Simulation summary

Within r2SCAN, KCr₃S₃ (No. 176) is found to have a net spin moment of 0.0 μB per atom.
ordered ZnS₀.₂Se₀.₈ (No. 119) was studied in r2SCAN, where its frequency of the lowest Γ-point optical mode (negative values denote imaginary frequencies) equals 55.37 cm^-1, its lattice thermal conductivity at 300 K, averaged over x, y and z equals 14.47 W m⁻¹ K⁻¹, its basal-plane (⊥ c) lattice thermal conductivity at T = 300 K equals 15.97 W m⁻¹ K⁻¹ and its mean κ_lat of the monoisotopic crystal at T = 300 K equals 15.11 W m⁻¹ K⁻¹.
Within r2SCAN, a (100)-oriented BaCoOS surface (No. 63) (BaCoOS-terminated, with BaCoOS beneath, from the bulk band edges) is found to have a valence band maximum below the vacuum level of 3.9 eV.
C₄H₂₀Cl₆Ir₂O₆ (No. 2) (+1.5% [100] uniaxial strain) was studied in HSE06+D3, where its calculated band gap equals 3.7 eV.
Within r2SCAN, Ca3Zr2NbN6 (C2/m) is found to have an optical reflectivity R at 450 nm of 34 %, an optical reflectivity R at 550 nm of 24 %, an optical reflectivity R at 633 nm of 18 % and an optical reflectivity R at 650 nm of 17 %.
ordered Sr₂FeW₀.₅Mo₀.₅O₆ (No. 2) was studied in r2SCAN+U, where its energy offset ΔE to the next same-spin valence band equals 0.05 eV.
Within r2SCAN, SrPd4SnAs2 (P4/mmm) is found to have an electric field gradient Vzz at Sr of -2.07 ×10²¹ V/m², a quadrupole asymmetry parameter for strontium of 0.00, a magnitude of e²qQ/h at the Sr site of 15.3 MHz, a highest pure quadrupole resonance frequency of strontium of 2.54 MHz, an electric field gradient Vzz at Sn of 2.58 ×10²¹ V/m² and a quadrupole asymmetry parameter for tin of 0.00.
Mg₃Cu₇Zn₂ (No. 166) was studied in r2SCAN, where its plasma energy ħω_p equals 6.80 eV, its Fermi-surface rms average of vF equals 8.23 ×10⁵ m/s, its resistivity–mean free path product (ρλ) equals 9.55 ×10⁻¹⁶ Ω m², its lowest free-carrier plasma energy equals 6.19 eV, its maximum plasma energy ħω_p equals 7.88 eV and its ρλ product along the best axis equals 7.35 ×10⁻¹⁶ Ω m².
Within r2SCAN, Au4Ag2ZnCd (I4/mmm) (+2% uniaxial strain along [110]) is found to have a cell volume per atom of 17 Å3/atom.
Within r2SCAN+U and HSE06, Ba₃MgMo₂O₉ (No. 5) is found to have a maximum TSM electromechanical coupling k² of 1.2 %, a largest effective e31 of a substrate-clamped film of 1.11 C m⁻² and a maximum harvesting FOM (e31,f)²/(ε_0ε_r) of 5.5 GPa.
The Fe_Sn–Sn_Fe double antisite in FeSn₂ (iron distannide) (No. 140) (charge: 0) was studied in r2SCAN, where its formation energy of a pair of neighbouring anti-site defects equals 2.95 eV.
Co replacing Zn (CoZn) in ordered AgCd₀.₅Zn₁.₅GaS₄ (No. 1) (1a site at (0.99, 0.5, 0.76)) was studied in r2SCAN with HSE06 band edges, where its no-phonon line energy for electron trapping by the defect in charge state +1 equals 2.37 eV, its Franck-Condon shift dFC for capture of an electron by a center of charge +1 equals 0.17 eV, its luminescence peak if a centre of charge +1 captures an electron radiatively equals 2.19 eV and its PL band width W(300 K) for electron capture by the +1 state equals 0.22 eV.
L12 ZrRh₃ (No. 221) (ε_biax = +3.6% in the (111) plane) was studied in SCAN, where its DOS within ~0.2 eV of EF equals 0.881 states/eV per atom, its average band velocity magnitude at EF equals 4.325 10⁵ m/s, its strain energy Es equals 53.66 meV per atom and its mean biaxial stress (tension positive) equals 14.67 GPa.
C11H14OS (P-1) was studied in r2SCAN+rVV10, where its formation energy equals -0.1 eV per atom.
InBr₂ (indium dibromide) (No. 52) was studied in r2SCAN+rVV10, where its mh* (∥ c) equals 0.71 mₑ, its hole effective mass along a equals 2.1 mₑ and its mh* (∥ b) equals 13 mₑ.
Within r2SCAN, CaLa₃Ni (No. 12) is found to have a formation energy of -0.1 eV per atom.